DFT results

Formula; Space group; Theory; Result
Ni8PtB2; C2/m, monoclinic; r2SCAN; "volume magnetization μ0M 0.070 T; spin polarization at EF -17 %"
C6H18Cl2MnN18O4; P3, trigonal; r2SCAN+rVV10; volume magnetization μ0M 0.13 T
RbCeNiF6; P-31c, trigonal; r2SCAN+U; volume magnetization μ0M 0.20 T
CrNi6Zn; P4/mmm, tetragonal; r2SCAN; "volume magnetization μ0M 0.076 T; spin polarization at EF 87 %"